First-principles data

With rVV10, we obtain for CH3GeNO (space group Pnma) (external pressure of 2 GPa) a volume per atom of 11.1 Å^3/atom.